Calculations on TiV3O9 (Cc) with r2SCAN+U (remark: the magnetic order is undecided) yield a net magnetic moment of 1.00 μB per formula unit.
Calculations on La2AuGe2 (C2/m) with DFT-r2SCAN yield a net moment per formula unit of 0.00 μB.
With DFT-r2SCAN, we obtain for Ti2Os (P-3m1) a total magnetic moment per formula unit of 1.3 μB.
With DFT-r2SCAN, we obtain for α-Bi2O2(SeO3) (Aem2) a magnetic moment of 0.00 μB/formula unit.
With DFT-r2SCAN, we obtain for NaCu2SiO4 (I-42m) a net magnetic moment of 1.00 μB/formula unit.
With AM05, we obtain for CrFeCo4Al2 (R-3m) a magnetic moment of 7.96 μB/formula unit.
Calculations on rhombohedral BFO with WC (remark: not the ground state) yield a total spin moment of 4.44 μB/formula unit.
Calculations on VFeBi (F-43m) with DFT-r2SCAN yield a magnetic moment per formula unit of 0.05 μB.
Calculations on iron orthotantalate (Pbcn) with r2SCAN+U yield a magnetic moment per formula unit of 0.00 μB.
With r2SCAN+rVV10, we obtain for Lu3InSe6 (R-3) a magnetic moment of 0.00 μB/formula unit.
With DFT-PBEsol, we obtain for Ti4ON4 (I4/m) a magnetic moment of 0.00 μB per formula unit.
Calculations on Zn2Ga (P-3m1) with DFT-r2SCAN yield a total spin moment per formula unit of 0.00 μB.